Calculated properties

Zn₃Au₄Mg (P4/mmm); DFT (r2SCAN); magnetic moment: 0.00 μB per formula unit
GdCo2B2 (I4/mmm); DFT (PBE); net moment per formula unit: 0.00 μB